DFT results

At the MACE-MPA-0 (machine-learned potential) level, Ba<sub>2</sub>NbO<sub>6</sub>Sc (space group Pmm2) shows a volume of the conventional unit cell (10 atoms) of 146.6 Å³. At the r²SCAN level, Al<sub>2</sub>Ga<sub>4</sub>La<sub>3</sub> (space group C2/m) shows a volume of the conventional unit cell (Z = 2) of 439.9 Å³ and a volume per atom of 24.44 Å³. According to r2SCAN+U, CrF<sub>3</sub>O (space group P4<sub>1</sub>) has a volume of the conventional unit cell of 235.4 Å³ and a number of formula units Z of 4. At the SevenNet-0 (machine-learned potential) level, BiCuF<sub>4</sub> (space group R-3m) shows a volume of the conventional unit cell (hexagonal axes) of 265.6 Å³ and a number of formula units Z of 3. At the PET-OMat-S+D3(BJ) (machine-learned potential) level, Cl<sub>6</sub>Na<sub>2</sub>RbRh (space group R3) shows a volume of the conventional unit cell (hexagonal axes, Z = 3) of 781.4 Å³ and a volume per atom of 26.05 Å³. According to r²SCAN, Ba<sub>3</sub>Ge<sub>2</sub>Sn<sub>4</sub> (space group P3m1) has a volume of the conventional unit cell of 299.9 Å³ and a number of formula units Z of 1. At the vdW-DF-cx level, Cu2Bi3I2 (space group R-3m) shows a volume of the conventional unit cell (hexagonal axes, 21 atoms) of 644.3 Å³. According to r²SCAN, AgAu<sub>4</sub>InY<sub>2</sub> (space group R-3m) has a volume of the conventional unit cell (hexagonal axes) of 494.4 Å³, a number of atoms in the cell of 24 and a volume per atom of 20.60 Å³. According to r²SCAN, AgMgSc<sub>2</sub> (space group Cmcm) has a volume of the conventional unit cell (16 atoms) of 341.7 Å³ and a volume per atom of 21.36 Å³. According to OFR2, Mg2Sc3AlO8 (space group R-3m) has a volume of the conventional unit cell (hexagonal axes, Z = 3) of 473.3 Å³. At the rVV10 level, HfZrTiSe6 (space group P312) shows a volume of the conventional unit cell (Z = 1) of 223.2 Å³. At the rev-vdW-DF2 level, BN (space group Fmm2) shows a volume of the conventional unit cell of 72.11 Å³ and a number of formula units Z of 4.